Simulation summary

compound	space group	functional	quadrupole coupling size (Ga) [MHz]	highest NQR line (Ga) [MHz]	field gradient Vzz (N) [×10²¹ V/m²]	field gradient's asymmetry (N)	quadrupole coupling size (N) [MHz]	highest NQR line (N) [MHz]
BaGaN	C2/m, No. 12	r²SCAN	18.4	9.21	-1.31	0.59	0.649	0.582